Simulation summary

According to r2SCAN meta-GGA, monoclinic SrZrGe₂O₇ [C2] has a highest infrared-active longitudinal optical mode frequency of 884 cm^-1.

At the r2SCAN+U and HSE06 level, cubic LaMn₃Cr₄O₁₂ [Im3̄] shows a highest infrared-active longitudinal optical mode frequency of 722 cm^-1.

According to r2SCAN and r2SCAN+rVV10, tetragonal Zn₂AuGaTe₄ [I4̄2m] has a highest infrared-active longitudinal optical mode frequency of 220 cm^-1.

According to r2SCAN+U and HSE06, SrLa3Mn3CrO12 [R3] has a highest infrared-active longitudinal optical mode frequency of 727 cm^-1.

At the r2SCAN and r2SCAN+rVV10 level, chalcopyrite-ordered In₀.₅Ga₀.₅As shows a highest infrared-active longitudinal optical mode frequency of 275 cm^-1. In the lab, In0.5Ga0.5As (alloy, F-43m) shows a zone-centre LO phonon of 33.8 meV (film, 300 K, GaAs-like mode, infrared reflection).

According to r2SCAN meta-GGA, monoclinic ordered Mg₀.₅Cd₀.₅O [Cm] has a highest infrared-active longitudinal optical mode frequency of 630 cm^-1.

At the r2SCAN meta-GGA level, tetragonal CsCuC₂ [P4₂/mmc] shows a highest infrared-active longitudinal optical mode frequency of 663 cm^-1.

According to r2SCAN and r2SCAN+rVV10, tetragonal Ag₂ScAlTe₄ [I4̄] has a highest infrared-active longitudinal optical mode frequency of 316 cm^-1.

According to r2SCAN meta-GGA, orthorhombic CaTi₂O₅ [Pbam] has a highest infrared-active longitudinal optical mode frequency of 833 cm^-1.

At the r2SCAN meta-GGA level, hexagonal RbMg(CO₃)F [P6̄2m] shows a highest infrared-active longitudinal optical mode frequency of 1582 cm^-1.

At the r2SCAN meta-GGA level, wurtzite beryllium selenide shows a highest infrared-active longitudinal optical mode frequency of 573 cm^-1.

At the r2SCAN and r2SCAN+rVV10 level, C2H8B2F6LiNO [Cmcm] shows a highest infrared-active longitudinal optical mode frequency of 3725 cm^-1.